First-principles data

Formula & Symmetry & System & Theory & Remark & Result \\
\hline
ordered Mg$_{0.5}$Hg$_{0.25}$Zn$_{0.25}$S & I-42m & point defect Li$_\text{Hg}$, in the growth limit that most favours this defect & r2SCAN with HSE06 band edges & further charges may be stable & formation energy with Fermi level at valence band top (charge +1) 1.15 eV; formation energy with Fermi level at valence band top (charge 0) 1.12 eV; formation energy with Fermi level at valence band top (charge -1) 1.75 eV \\
Na2TaVS4 & P-62m & - & HSE06 hybrid DFT & - & density 5.005 g/cm³; mean distance to the nearest neighbour 2.505 Å; lattice constant a 5.757 Å; lattice constant c 14.09 Å \\
Ag1 K2 Ta1 Te4 & Fddd & - & r2SCAN+rVV10 & - & energy above hull 0.0 meV/atom; cohesive energy 3.63 eV/atom; density 5.09 g/cm³; formation energy with spin-orbit coupling -0.710 eV/atom \\
Au4 Ba7 O1 & C2/m & - & r2SCAN meta-GGA & - & field gradient Vzz (O) 3.05 ×10²¹ V/m²; field gradient's asymmetry (O) 0.87; quadrupole coupling size (O) 1.89 MHz; highest NQR line (O) 0.509 MHz \\
Li1 P3 Si3 & Pmc2$_{1}$ & - & r2SCAN meta-GGA & - & shear modulus 22 GPa; Young's modulus 54 GPa \\
Au1 C3 Ta4 & P6$_{3}$/mmc & - & r2SCAN meta-GGA & - & interband ε2 (3 eV) 12; interband ε2 (5 eV) 10 \\
PtAg6Au12 & R-3 & - & r2SCAN meta-GGA & - & plasma frequency 6.73 eV; rms Fermi velocity 10.5 ×10⁵ m/s; resistivity times mean free path 11.8 ×10⁻¹⁶ Ω m²; lowest plasma frequency 6.61 eV; highest plasma frequency 6.79 eV; resistivity times mean free path along best axis 11.6 ×10⁻¹⁶ Ω m² \\
Ca1 O8 Te1 Zr2 & Cmmm & point defect Zr$_\text{Te}$ & DD-RSH-CAM & further charges may be stable & transition level above valence band (-1/-2) 2.23 eV; transition level below conduction band (-1/-2) 3.23 eV \\